Compound & Space group & System & Theory & Result \\
\hline
Zr3N & Cmme & (010) surface, ending in Zr2N over Zr2N & DFT (r2SCAN) & work function 3.3 eV \\
rhombohedral Ni2HfSnO6 & R3, no. 146 & 300 K & r2SCAN+U & phonon frequency below which 50% of the heat is carried 60 cm^-1; phonon frequency below which 90% of the heat is carried 118 cm^-1 \\
triclinic Sr4Zr3TiO12 & P-1, no. 2 & - & DFT (r2SCAN) & energy separation between the two highest valence bands 0.01 eV \\
monoclinic CoNi2Rh3Al6 & Pm, no. 6 & - & DFT (r2SCAN) & volume 13 Å3/atom \\
orthorhombic Ca3Pd4Ge4 & Immm, no. 71 & - & DFT (r2SCAN) & rms displacement of Ge along the a axis at 298 K 0.110 Å; Ge rms displacement from equilibrium along b, ⟨u_b²⟩^(1/2), at 298 K 0.092 Å; u_rms of Ge along c at 298 K 0.087 Å \\
InNbF5 & Imma & - & r2SCAN+rVV10 & formation energy per atom -2.8 eV/atom \\
(100)-oriented tetragonal K2PdBr4 surface & P4/mmm, no. 123 & half a plane of K termination above 2 Br & r2SCAN+rVV10 & outward shift δz of outer K atoms with respect to mid-slab -0.53 Å \\
rhombohedral Ag5Sn & R32, no. 155 & copper on the silver site (CuAg) (next to 10 Ag and 2 Sn), 1-in-20 replacement & DFT (r2SCAN) & substitutional energy 0.4 eV \\